DFT results

1. tetragonal Ge3LaPt2 in I4/mmm, tetragonal: DFT (r2SCAN) total spin moment 0.00 μB per formula unit